Computed values

Hf5Sb9 (space group P4/n) by r2SCAN (remark: metallic, and in good metals electrons carry most of the heat) → bulk over shear modulus 1.83, longitudinal sound speed 4.04 km/s, transverse sound speed 2.27 km/s, mean sound speed 2.53 km/s, Debye temperature 260 K, minimum lattice thermal conductivity 0.57 W/(m K)
CaAu2Se2 (space group P-3m1), on the lattice of CaAg2Se2 by MACE-MPA-0 (machine-learned potential) → lowest optical phonon at the zone centre (negative if imaginary) 27.55 cm⁻¹
TiInF5 (space group Imm2) by SevenNet-0 (machine-learned potential) → volume 20 Å³/atom
Sn3AlPt4Ca2 (space group P-4m2), tin-119 Mössbauer spectra by r2SCAN → mean isomer shift against CaSnO3 or SnO2 1.58 mm/s
hexagonal hafnium diboride, mobile electrons by r2SCAN+SOC (remark: The undoped crystal's own electrons and holes change the coefficient by 10 μV/K or more up to 10²¹ per cm³ at 300 K, up to 10²¹ at 600 K and up to 10²¹ at 900 K, and the second set's often at heavier doping and lower temperature too. Those values hang on the overlap, and on giving electrons and holes the same relaxation time. r2SCAN can close a real gap. HSE06 gives these bands no gap) → Seebeck coefficient at 600 K (doping 1e+18 per cm³) -22 μV/K, Seebeck coefficient at 600 K (doping 1e+19 per cm³) -22 μV/K, Seebeck coefficient at 600 K (doping 1e+20 per cm³) -21 μV/K, Seebeck coefficient at 600 K (doping 1e+21 per cm³) -18 μV/K
PdFeRe (space group P3m1) by HSE06 (remark: not the ground state; doubtful) → elastic Debye temperature 385.6 K
HfBa2OS3 (space group Cmcm) by r2SCAN → net moment 0.0 μB/atom
ZnCo3Mn2 (space group Cmmm) by r2SCAN → reflectance (450 nm) 53 %, reflectance (550 nm) 49 %, reflectance (633 nm) 47 %, reflectance (650 nm) 48 %
Y2CaSe4 (space group P2/m) by r2SCAN+rVV10 → bulk over shear modulus 1.47, longitudinal sound speed 4.44 km/s, transverse sound speed 2.65 km/s, mean sound speed 2.94 km/s, Debye temperature 288 K, minimum lattice thermal conductivity 0.59 W/(m K)
CaPtAl6 (space group P4/mmm), (001) surface by r2SCAN → surface energy 1.1 J/m2
Er2Sn2O7 (erbium stannate) (space group Fd-3m) by HSE06 (remark: 4f levels left out) → theoretical least direct gap 4.52 eV, theoretical band gap with spin-orbit coupling 4.50 eV, theoretical least direct gap with spin-orbit coupling 4.50 eV
Pd6MnMg2 (space group P42/mnm) by r2SCAN+SOC → spin magnetisation 0.38 T
RbO3 (rubidium ozonide) (space group P21) by HSE06 (remark: doubtful: it relaxed to a cell whose proportions differ from the given one's by over 8%; without LO-TO splitting) → top optical phonon 1138 cm-1
Ba2P2TeO9 (space group P-1), v_O defect, Wyckoff 2i, x = 0.47, y = 0.7, z = 0.81, growth conditions giving the defect its lowest formation energy by r2SCAN with HSE06 band edges (remark: further charges may be stable) → formation energy with Fermi level at valence band top (charge +2) -2.71 eV, formation energy with Fermi level at valence band top (charge +1) -0.07 eV, formation energy with Fermi level at valence band top (charge 0) 2.52 eV
GaN (gallium nitride), As_N–Sn_Ga complex by HSE06 (remark: shallow levels aren't counted) → only stable charge 1 e
In4Mg5 (space group P63/mcm) by r2SCAN → width of hyperbolic range 0.00 eV, mean interband ε2 from 800 to 2500 nm 73
IrMgY4 (space group F-43m) by r2SCAN → wavelength (dip in reflectance) 620 nm, reflectance (dip in reflectance) 53 %
Mo2CrSi (space group Ama2) by r2SCAN → states at the Fermi level 0.48 per eV per atom
Na3OsN2 (space group P21/c) by r2SCAN → energy of formation -0.2 eV/atom
Al2PdNb (space group P4/mmm) by r2SCAN → states at the Fermi level per eV per atom of its element (Nb 4d) 0.82, states at the Fermi level per eV per atom of its element (Pd 4d) 0.15, states at the Fermi level per eV per atom of its element (Al 3p) 0.18
VCs2Br4F2 (space group C2/m) by r2SCAN+U+rVV10 shifted to the HSE06 gap → theoretical onset above band gap 0.06 eV, onset of direct absorption at 10 per μm 4.20 eV, direct absorption at 589 nm 0.00 per μm, efficiency of an ideal solar cell 0.5 μm thick by direct absorption 12.6 %
BiSbTe (space group P3m1) by HSEsol → energy of formation -0.1 eV/atom
BaY2O4 (barium yttrium oxide) (space group Pnma) by r2SCAN+rVV10 → net moment 0.0 μB/atom
Ru2Ba3NaO9 (space group P63/mmc) by r2SCAN → states at the Fermi level 0.31 per eV per atom